Calculated properties

In3AlP4 (P-43m)
functional: r²SCAN
heat capacity at 50 K and constant volume: 48.8 J/(mol K)
heat capacity at 100 K and constant volume: 96.0 J/(mol K)
heat capacity at 200 K and constant volume: 154.4 J/(mol K)
heat capacity at 298 K and constant volume: 176.0 J/(mol K)
heat capacity at 600 K and constant volume: 193.6 J/(mol K)
heat capacity at 1000 K and constant volume: 197.6 J/(mol K)

triclinic CdV2(P2O7)2 (P-1, #2)
functional: r2SCAN+U
heat capacity at 50 K and constant volume: 50 J/(mol K)
heat capacity at 100 K and constant volume: 134 J/(mol K)
heat capacity at 200 K and constant volume: 258 J/(mol K)
heat capacity at 298 K and constant volume: 336 J/(mol K)
heat capacity at 600 K and constant volume: 449 J/(mol K)
heat capacity at 1000 K and constant volume: 494 J/(mol K)

monoclinic Ba5PN5 (C2/m, #12)
functional: r²SCAN
heat capacity at 50 K and constant volume: 77 J/(mol K)
heat capacity at 100 K and constant volume: 140 J/(mol K)
heat capacity at 200 K and constant volume: 198 J/(mol K)
heat capacity at 298 K and constant volume: 228 J/(mol K)
heat capacity at 600 K and constant volume: 258 J/(mol K)
heat capacity at 1000 K and constant volume: 268 J/(mol K)

monoclinic ZnP2S6 (C2/c, #15)
functional: r²SCAN
heat capacity at 50 K and constant volume: 50.4 J/(mol K)
heat capacity at 100 K and constant volume: 103.5 J/(mol K)
heat capacity at 200 K and constant volume: 162.9 J/(mol K)
heat capacity at 298 K and constant volume: 189.9 J/(mol K)
heat capacity at 600 K and constant volume: 214.2 J/(mol K)
heat capacity at 1000 K and constant volume: 220.5 J/(mol K)